When cubic BaSnO3 (Pm-3m) is calculated with r2SCAN+SOC, the unit cell volume is 70.50 Å³, the number of atoms in the cell is 5 and the volume per atom is 14.10 Å³.
We ran r²SCAN on Pd₄GaAl₃ (No. 166) and found that its unit cell volume (hexagonal axes) is 342.0 Å³ and its number of formula units Z is 3.
We ran HSE on RbK₃Ag₄Se₄ (No. 107) and found that its conventional cell volume is 649.6 Å³ and its number of formula units Z is 2.
We ran r²SCAN on K₂NaH₂F (No. 8) and found that its conventional cell volume is 442.2 Å³ and its number of atoms in the cell is 24.
When CoPtGa2Te6 (P-31m) is calculated with r2SCAN+rVV10, the cell volume V is 251.5 Å³ and the number of formula units Z is 1.
When AgIn (P-6m2) is calculated with GGA-PBEsol, the conventional cell volume (Z = 1) is 39.59 Å³ and the volume per atom is 19.80 Å³.
When InAlO₃ (No. 12) is calculated with MACE-MPA-0 (machine-learned potential), the volume of the conventional unit cell is 243.7 Å³ and the number of formula units Z is 4.
We ran r2SCAN+rVV10 on HfSe₂ (No. 186) and found that its conventional cell volume (6 atoms) is 153.4 Å³.
We ran PBE+U on SrCaV₂O₆ (No. 63) and found that its unit cell volume is 464.8 Å³ and its number of atoms in the cell is 40.
We ran HSE on La₃Au₃SbAs₂H₃ (No. 146) and found that its unit cell volume (hexagonal axes, Z = 3) is 699.5 Å³.
When K3P7 (R3m) is calculated with HSEsol, the unit-cell volume (hexagonal axes) is 919.2 Å³ and the number of formula units Z is 3.
When ZrW₃Si₂ (No. 42) is calculated with GGA-PBEsol, the volume of the conventional unit cell is 366.3 Å³ and the number of formula units Z is 4.
When DyPt₂Si₂ (No. 129) is calculated with GGA-PBEsol, the unit cell volume is 169.6 Å³ and the number of atoms in the cell is 10.
When Te₃SeO₈ (No. 5) is calculated with r²SCAN, the unit cell volume is 352.3 Å³ and the number of atoms in the cell is 24.
When MnFeB2 (Imm2) is calculated with DFT-LDA, the unit cell volume (8 atoms) is 64.87 Å³.
We ran GGA-PBE on KMnS2 (I-42d) and found that its cell volume V (16 atoms) is 389.0 Å³.
When rock-salt LiCl (Fm-3m) is calculated with LAK, the cell volume is 135.7 Å³ and the number of atoms in the cell is 8.
We ran r2SCAN+rVV10 on Al₂Te₂S (No. 169) and found that its unit cell volume is 870.0 Å³, its number of formula units Z is 6 and its volume per atom is 29.00 Å³.
We ran r²SCAN on Bi₂Ge₂Te₅ (No. 164) and found that its cell volume (9 atoms) is 301.4 Å³.
When Er₂NiSb₂ (No. 160) is calculated with r²SCAN, the unit-cell volume (hexagonal axes, 30 atoms) is 723.3 Å³.
When MgGa₂GeO₆ (No. 166) is calculated with r²SCAN, the cell volume (hexagonal axes, 30 atoms) is 318.6 Å³ and the volume per atom is 10.62 Å³.
When CaMgZnN₂ (No. 156) is calculated with BEEF-vdW, the volume of the conventional unit cell (5 atoms) is 65.60 Å³.
We ran GFN1-xTB (tight binding) on SiSn (No. 221) and found that its unit cell volume is 34.40 Å³, its number of formula units Z is 1 and its volume per atom is 17.20 Å³.
When ZrPt₄Se₈Te₂ (No. 156) is calculated with optPBE-vdW, the cell volume V (Z = 1) is 361.6 Å³.